Computed values

PET-OMat-S+D3(BJ) (machine-learned potential) gives GaAl₆As₆Sb in R3m, rhombohedral a unit cell volume (hexagonal axes) of 992.5 Å³ and a number of formula units Z of 3.